Computed values

* U3Ni3Sn4 (space group I-43d): DFT-r2SCAN largest spin moment within a sphere 2.16 μB, mean spin splitting in the top 1 eV of filled states 0.019 eV, mean spin splitting in the bottom 1 eV of empty states 0.035 eV, largest spin polarisation of a current 15 %, best other order less best altermagnet 4.1 meV per magnetic atom
* hexagonal Ba3Fe2RuO9 (space group P63mc): r2SCAN+U largest spin moment within a sphere 3.85 μB, mean spin splitting in the top 1 eV of filled states 0.007 eV, mean spin splitting in the bottom 1 eV of empty states 0.00 eV, largest spin polarisation of a current 0.0 %, best other order less best altermagnet 0.6 meV per magnetic atom
* rhombohedral VMoMnFeAl (space group R3m): DFT-r2SCAN largest spin moment within a sphere 3.25 μB
* Y7Zn (space group P4/mmm): DFT-r2SCAN largest spin moment within a sphere 0.29 μB
* triclinic VTe4O12 (space group P1): DFT-r2SCAN largest spin moment within a sphere 0.70 μB
* orthorhombic SrCuNi2F8 (space group Cmmm): r2SCAN+U largest spin moment within a sphere 1.75 μB
* MoFeRh6 (space group P4/mmm): DFT-r2SCAN largest spin moment within a sphere 3.44 μB
* monoclinic MgPuN2 (space group C2/m): DFT-r2SCAN largest spin moment within a sphere 3.58 μB
* NbFeGa (space group P-62m): DFT-r2SCAN largest spin moment within a sphere 2.23 μB
* rhombohedral Y3Co7Ga2 (space group R-3m): DFT-r2SCAN largest spin moment within a sphere 1.83 μB
* monoclinic CuCrP2S6 (copper chromium thiophosphate) (space group P21/c): r2SCAN+rVV10 largest spin moment within a sphere 2.76 μB, best other order less best altermagnet -7.6 meV per magnetic atom
* orthorhombic TiCo6Al5 (space group Cmmm): DFT-r2SCAN largest spin moment within a sphere 0.75 μB
* orthorhombic SrFeNb2N4 (space group Cmcm): DFT-r2SCAN largest spin moment within a sphere 2.35 μB
* trigonal Cs2PbMnBr6 (space group P-3m1): r2SCAN+U+rVV10 largest spin moment within a sphere 4.57 μB
* UNi2B2C (space group I4/mmm): DFT-r2SCAN largest spin moment within a sphere 1.63 μB
* monoclinic CrMoO4Cl (space group C2/m): r2SCAN+U largest spin moment within a sphere 2.40 μB